DFT results

| Compound | Space group | Functional | Result |
|---|---|---|---|
| La2NiS4 | I4/mmm | MACE-MPA-0 (machine-learned potential) | volume of the unit cell 317.6 Å³; number of formula units Z 2 |
| Sr₈Bi₁₁SbO₃₈ | P2 | r2SCANh | unit-cell volume (58 atoms) 901.9 Å³ |
| half-Heusler ScPdSb | F4̄3m | mBEEF | volume of the unit cell (12 atoms) 252.1 Å³ |
| TlSbF₄ | C2 | r2SCAN meta-GGA | cell volume V (12 atoms) 229.1 Å³ |
| Mg₃Zn₅O₈ | Cm | vdW-DF2 | unit cell volume 432.9 Å³; number of formula units Z 2 |
| Ge | - | GFN1-xTB (tight binding) | unit cell volume (8 atoms) 195.5 Å³ |
| NaNH2 | P4222 | r2SCAN meta-GGA | cell volume V (16 atoms) 197.9 Å³ |
| Zn₄SnGeO₈ | C2/m | DFT (PBEsol) | unit cell volume 310.2 Å³; number of formula units Z 2 |